LiNbO3-type MgO₃Ti; r2SCAN; lowest ω_opt(Γ) (< 0 if imaginary) 253.6 cm-1; mean linear expansion coefficient α at 300 K 7.089 ppm/°C; Grüneisen constant γ at 300 K 1.289; heat capacity at 300 K under constant pressure 91.75 J/(mol K); entropy at 298.15 K 71.85 J/(mol K); vs measured: MgO3Ti (R-3): linear thermal expansion coefficient 9.2 10⁻⁶/K (313 to 673 K, commercial dielectric ceramic grade), heat capacity 91.88 J/(mol K) (298 K), standard entropy 74.52 J/(mol K) (298 K)
SiO2 [C2221], at 2 GPa; r2SCAN; lowest ω_opt(Γ) (< 0 if imaginary) 57.22 cm-1; mean linear expansion coefficient α at 300 K 13.99 ppm/°C; Grüneisen constant γ at 300 K 0.693; heat capacity at 300 K under constant pressure 44.22 J/(mol K); entropy at 298.15 K 44.13 J/(mol K); vs measured: SiO2 (amorphous, fused silica) at ambient pressure: linear thermal expansion coefficient 0.54 10⁻⁶/K (fibre); SiO2 (quartz, P3121) at ambient pressure: heat capacity 45 J/(mol K) (293 K, nominal value of certified reference material), standard entropy 41.4 J/(mol K) (298 K, calorimetry); SiO2 (α-quartz, P3121) at ambient pressure: Grüneisen parameter 0.69 (single crystal, 298 K)
AlTi₃ [Pmmn]; r2SCAN; lowest ω_opt(Γ) (< 0 if imaginary) 131.3 cm-1; mean linear expansion coefficient α at 300 K 7.638 ppm/°C; Grüneisen constant γ at 300 K 1.220; heat capacity at 300 K under constant pressure 93.24 J/(mol K); entropy at 298.15 K 103.80 J/(mol K); vs measured: AlTi3 (D0_19, P63/mmc): linear thermal expansion coefficient 12 10⁻⁶/K
CrAl5 [P6322]; PBEsol; lowest ω_opt(Γ) (< 0 if imaginary) 152.1 cm-1; mean linear expansion coefficient α at 300 K 12.03 ppm/°C; basal-plane linear expansion coefficient α⊥ at 300 K 12.62 ppm/°C; linear expansion coefficient α∥c at 300 K 10.85 ppm/°C; Grüneisen constant γ at 300 K 1.685; heat capacity at 300 K under constant pressure 134.04 J/(mol K)
Al₂NiRh [Fm3̄m]; LDA; lowest ω_opt(Γ) (< 0 if imaginary) 170.9 cm-1; mean linear expansion coefficient α at 300 K 10.24 ppm/°C; Grüneisen constant γ at 300 K 2.016; heat capacity at 300 K under constant pressure 92.32 J/(mol K); entropy at 298.15 K 106.92 J/(mol K)
Ti6InSn [Pm-3]; PET-OMAD-S (machine-learned potential); lowest ω_opt(Γ) (< 0 if imaginary) 89.10 cm-1; mean linear expansion coefficient α at 300 K 11.53 ppm/°C; Grüneisen constant γ at 300 K 1.662; heat capacity at 300 K under constant pressure 192.16 J/(mol K); entropy at 298.15 K 262.32 J/(mol K)
KInS2 [R3m]; PET-OMAD-S (machine-learned potential); lowest ω_opt(Γ) (< 0 if imaginary) 91.38 cm-1; mean linear expansion coefficient α at 300 K 15.49 ppm/°C; basal-plane linear expansion coefficient α⊥ at 300 K 17.53 ppm/°C; linear expansion coefficient α∥c at 300 K 11.39 ppm/°C; Grüneisen constant γ at 300 K 1.288; heat capacity at 300 K under constant pressure 95.68 J/(mol K)
GaAl2Sb3 [Imm2]; r2SCAN; lowest ω_opt(Γ) (< 0 if imaginary) 61.60 cm-1; mean linear expansion coefficient α at 300 K 5.312 ppm/°C; Grüneisen constant γ at 300 K 0.673; heat capacity at 300 K under constant pressure 138.78 J/(mol K); entropy at 298.15 K 204.54 J/(mol K)
ordered Ga₀.₂₅Al₀.₇₅P₀.₂₅As₀.₇₅ [Pm]; PET-OMAD-S (machine-learned potential); lowest ω_opt(Γ) (< 0 if imaginary) 71.81 cm-1; mean linear expansion coefficient α at 300 K 4.354 ppm/°C; Grüneisen constant γ at 300 K 0.553; heat capacity at 300 K under constant pressure 44.34 J/(mol K); entropy at 298.15 K 55.42 J/(mol K)
Ca2CdO3 [P-3m1]; PBEsol; lowest ω_opt(Γ) (< 0 if imaginary) 108.7 cm-1; mean linear expansion coefficient α at 300 K 11.98 ppm/°C; basal-plane linear expansion coefficient α⊥ at 300 K 11.11 ppm/°C; linear expansion coefficient α∥c at 300 K 13.73 ppm/°C; Grüneisen constant γ at 300 K 1.677; heat capacity at 300 K under constant pressure 130.80 J/(mol K)
ordered Al₀.₇₅Ga₀.₂₅ [Pm3̄m]; r2SCAN; lowest ω_opt(Γ) (< 0 if imaginary) 129.9 cm-1; mean linear expansion coefficient α at 300 K 21.37 ppm/°C; Grüneisen constant γ at 300 K 2.187; heat capacity at 300 K under constant pressure 24.42 J/(mol K); entropy at 298.15 K 30.85 J/(mol K)
CaO₃Zr [R3c]; PBEsol; lowest ω_opt(Γ) (< 0 if imaginary) 176.4 cm-1; mean clamped-ion dielectric constant 4.529; mean linear expansion coefficient α at 300 K 5.473 ppm/°C; Grüneisen constant γ at 300 K 0.973; heat capacity at 300 K under constant pressure 100.55 J/(mol K); entropy at 298.15 K 98.55 J/(mol K); vs measured: CaO3Zr (Pnma): linear thermal expansion coefficient 10.5 10⁻⁶/K (mean over a temperature range), heat capacity 23.88 cal/(mol K) (298 K), standard entropy 100.08 J/(mol K) (298 K)